First-principles data

r²SCAN+rVV10 run on monoclinic PdSeO₃ [P2₁/m, monoclinic] finished: principal EFG component Vzz at the Se site = -36.1 ×10²¹ V/m², η of the EFG at Se = 0.20